Ca₂IrO₄ (space group I4₁/acd, No. 142) | r²SCAN | magnetic moment at the Ir site: 0.47 μB
Cs₃Na₂ZnF₉ (space group P-3m1, No. 164) | r²SCAN | magnetic moment at the Zn site: 0.32 μB
PuB₂O₆ (space group C2, No. 5) | r2SCAN+rVV10 | magnetic moment at the Pu site: 1.64 μB
Nb6AlSb (space group Pm-3) | r²SCAN | magnetic moment at the Nb site: 0.11 μB
TlReCl₆ (space group R-3, No. 148) | r2SCAN+rVV10 | magnetic moment at the Re site: 1.25 μB
Ag₃CrF₇ (space group Cm, No. 8) | r2SCAN+U | magnetic moment at the Cr site: 2.34 μB
C16H16CuO4 (space group P-1) | r2SCAN+rVV10 | magnetic moment at the Cu site: 0.64 μB
CoRh4 (space group R-3m) | r²SCAN | magnetic moment at the Co site: 2.17 μB
Rb₃Ce₂PaS₆ (space group C2/m, No. 12) | r2SCAN+rVV10 | magnetic moment at the Ce site: 1.11 μB | magnetic moment at the Pa site: 1.13 μB
Cs₂CoBr₂F₂ (space group C2/m, No. 12) | r2SCAN+U+rVV10 | magnetic moment at the Co site: 2.51 μB | magnetic moment at the Br site: 0.05 μB | magnetic moment at the F site: 0.04 μB
FeNiPt₂ (space group Cmmm, No. 65) | r²SCAN | magnetic moment at the Fe site: 3.39 μB | magnetic moment at the Ni site: 0.98 μB | magnetic moment at the Pt site: 0.43 μB
Ti₄NbTe₈ (space group C2/m, No. 12) | r2SCAN+rVV10 | magnetic moment at the Nb site: 0.93 μB
YCoZn (space group C2/m, No. 12) | r²SCAN | magnetic moment at the Y site: -0.16 μB | magnetic moment at the Co site: 1.49 μB | magnetic moment at the Zn site: -0.03 μB
PbFe(TeO₃)₂ (space group C2/c, No. 15) | r2SCAN+U+rVV10 | magnetic moment at the Fe site: 3.32 μB
LaAlNpO₆ (space group P-31c, No. 163) | r2SCAN+U | magnetic moment at the Np site: 1.06 μB | magnetic moment at the O site: -0.05 μB
ScNi₈In₃ (space group P3m1, No. 156) | r²SCAN | magnetic moment at the Sc site: -0.07 μB
W₂MnB₂ (space group Immm, No. 71) | r²SCAN | magnetic moment at the Mn site: 1.99 μB
CoPt₄ (space group I4/mmm, No. 139) | r²SCAN | magnetic moment at the Co site: 2.27 μB
RbLiPuO₃ (space group P2₁/m, No. 11) | r²SCAN | magnetic moment at the Pu site: 3.49 μB
CrFeB (space group Pnma, No. 62) | r²SCAN | magnetic moment at the Cr site: 0.90 μB | magnetic moment at the Fe site: 1.98 μB | magnetic moment at the B site: -0.13 μB
K3Cu2RhF9 (space group P-3m1) | r²SCAN | magnetic moment at the Cu site: 0.49 μB | magnetic moment at the Rh site: -0.16 μB
Ac₂TcO₆ (space group P2₁/c, No. 14) | r²SCAN | magnetic moment at the Tc site: 0.51 μB
Nb₃VO₈ (space group Cm, No. 8) | r²SCAN | magnetic moment at the V site: 1.77 μB
Li5Ni4FeO10 (space group C2/m) | r2SCAN+U | magnetic moment at the Fe site: 3.97 μB
SrPuGeO₅ (space group C2/c, No. 15) | r²SCAN | magnetic moment at the Pu site: 3.46 μB
CuC₂O₄·3H₂O (space group Pcca, No. 54) | r2SCAN+U+rVV10 | magnetic moment at the Cu site: 0.77 μB
Ca₂FeRuB₂ (space group P-4m2, No. 115) | r2SCAN+rVV10 | magnetic moment at the Fe site: 1.98 μB | magnetic moment at the Ru site: 0.14 μB | magnetic moment at the B site: -0.08 μB
La₂CoRhO₆ (space group C2/m, No. 12) | r2SCAN+U | magnetic moment at the Co site: 2.62 μB | magnetic moment at the Rh site: 0.57 μB
Zr3CoIr2Ga2Al (space group Amm2) | r²SCAN | magnetic moment at the Co site: 0.95 μB
LaYMg₂Ni₈ (space group R3m, No. 160) | r²SCAN | magnetic moment at the La site: -0.04 μB | magnetic moment at the Y site: -0.04 μB
Ra2AmNbO6 (space group Fm-3m) | r²SCAN | magnetic moment at the Am site: 5.27 μB | magnetic moment at the Nb site: 0.04 μB
Fe4NiIrSi2 (space group P-4m2) | r²SCAN | magnetic moment at the Ni site: 0.56 μB | magnetic moment at the Ir site: 0.36 μB | magnetic moment at the Si site: -0.03 μB